Simulation summary

* ScCoAs (Pnma): DFT-r2SCAN EFG Vzz (Sc) -1.52 ×10²¹ V/m², electric field gradient asymmetry η at the scandium nucleus 0.42, Sc quadrupolar coupling magnitude 8.06 MHz, highest NQR transition frequency for Sc 1.70 MHz, EFG Vzz (Co) 4.44 ×10²¹ V/m², electric field gradient asymmetry η at the cobalt nucleus 0.66
* LaAlO₃ (Cmcm), aluminum vacancy (VAl), site 4c at 0 0.41 0.25, in the growth that favours it most: r²SCAN with HSE06 band edges formation energy E_f of the defect with charge -3 for a Fermi level at the top of the valence band 11.24 eV
* Y₂CoZn₃ (Cm): DFT-r2SCAN elastic constant C46 1.9 GPa
* BaPa2F11 (Ibam): DFT-r2SCAN magnetisation μ0M 0.041 T, spin polarization at the Fermi level 100 %
* TiCu2Au3 (P4/mmm): DFT-r2SCAN magnetisation μ0M 0.12 T, spin polarization at the Fermi level 30 %
* Ba₂Ni₂Rh (R-3m): r²SCAN+rVV10 modulus of rigidity 11.8 GPa, E 31.7 GPa, Poisson's ratio 0.35, mass density 5.83 g/cm³, bulk modulus (K) 27.7 GPa, AU 45
* BiNb₃O₉ (P2₁/m), electron carriers: HSE06 with spin–orbit coupling S at carrier concentration 1e+18 cm⁻³ and T = 300 K -591 μV K⁻¹, S at carrier concentration 1e+19 cm⁻³ and T = 300 K -395 μV K⁻¹, S at carrier concentration 1e+20 cm⁻³ and T = 300 K -214 μV K⁻¹, S at carrier concentration 1e+21 cm⁻³ and T = 300 K -81 μV K⁻¹
* Ba₂Pt₆GeAs (R-3m): DFT-r2SCAN interband ε2 at 0.5 eV 54, interband ε2 at 0.75 eV 39, interband ε2 at 1 eV 21, interband ε2 at 1.25 eV 15, interband ε2 at 1.5 eV 14, interband ε2 at 2 eV 17
* Mg₂Sn₃ (Imma): DFT-r2SCAN reflectance trough wavelength 430 nm, reflectivity at the dip 43 %
* Ba₃UZrS₆ (R-3c): r²SCAN+rVV10 shifted to the HSE06 gap computed E_onset − Eg 0.25 eV, absorption threshold for vertical transitions at α = 10 μm⁻¹ 0.94 eV, linear absorption coefficient (direct transitions, 589 nm) 14 per μm, η_max of an ideal 0.5 μm thick solar cell (direct transitions only) 16.3 %
* C₁₂H₁₆CaK₂N₁₂O₁₆ (C2/m), lanthanum on the calcium site (LaCa), in equilibrium with the phases into which the crystal would decompose: r²SCAN+rVV10 with HSE06 band edges (remark: further charges may be stable) formation energy with the Fermi level at midgap 0.79 eV
* CuAuS (Pbcm): DFT-r2SCAN modulus of rigidity 8 GPa, E 23 GPa